DFT results

Within GGA-PBEsol, NaCl-type YSe is found to have a conventional cell volume (Z = 4) of 184.2 Å³. Within GGA-PBEsol, ordered Mg0.4Cd0.6S0.2Se0.8 (Imm2, #44) is found to have a unit cell volume (20 atoms) of 532.0 Å³. cinnabar-type CdTe (P3_121, #152) was studied in PBE+D3(BJ), where its volume of the unit cell equals 181.7 Å³ and its number of formula units Z equals 3. Within r²SCAN, Cs4CaF5 (I4/m) is found to have a volume of the conventional unit cell of 575.9 Å³ and a number of atoms in the cell of 20. PtPd2 (P-3m1) was studied in SevenNet-0 (machine-learned potential), where its volume of the conventional unit cell (Z = 1) equals 46.67 Å³. Co2Pt2Ni3 (R3m) was studied in EAM (force field), where its unit-cell volume (hexagonal axes) equals 252.5 Å³ and its number of formula units Z equals 3. LiFeAs (lithium iron arsenide) (P6_3mc, #186) was studied in r²SCAN, where its cell volume equals 93.36 Å³, its number of atoms in the cell equals 6 and its volume per atom equals 15.56 Å³. TaZr3Mo3Al (R3) was studied in r²SCAN, where its volume of the conventional unit cell (hexagonal axes) equals 439.4 Å³, its number of atoms in the cell equals 24 and its volume per atom equals 18.31 Å³. Within r²SCAN, Cs2LiCr(CN)6 (P21/c) is found to have a cell volume (Z = 2) of 612.8 Å³. Within LDA, Co3SSe2 (P4/nmm, #129) (remark: doubtful) is found to have a volume of the conventional unit cell of 188.4 Å³, a number of formula units Z of 2 and a volume per atom of 15.70 Å³. NaLaHf2O6 (P4/mmm) was studied in optB88-vdW, where its volume of the conventional unit cell (Z = 1) equals 137.2 Å³. Within PET-OMat-S (machine-learned potential), Mg5Ir6Al intermetallic (Immm, #71) is found to have a cell volume (Z = 2) of 357.0 Å³. ThS2 (thorium sulfide) (Fm-3m, #225) was studied in GGA-PBEsol, where its cell volume (Z = 4) equals 286.8 Å³. NaB2AsO6 (P4_32_12, #96) was studied in r²SCAN, where its volume of the conventional unit cell equals 396.0 Å³ and its number of formula units Z equals 4. alpha-PbO (P4/nmm) was studied in LDA, where its unit-cell volume equals 75.72 Å³ and its number of atoms in the cell equals 4. Within r²SCAN, SrPoO3 (R-3, #148) is found to have a volume of the conventional unit cell (hexagonal axes, Z = 6) of 519.6 Å³ and a volume per atom of 17.32 Å³.